First-principles data

Crystal  Symmetry  Theory  Result
Sc2MnFe2 intermetallic  Pmmn  r²SCAN + SOC  orbital moments (spins along b, Sc) -0.002 μB
strontium zinc manganese fluoride SrZnMnF6  P312  r²SCAN+U  mean electron mass 0.54 m_e
TaOSe  P21/c  r²SCAN + SOC  r2SCAN gap with the coupling 0.07 eV
Ag3Ni(PO4)2  C2/m  r²SCAN+U  magnetisation 0.073 T; spin polarisation at Fermi level 73 %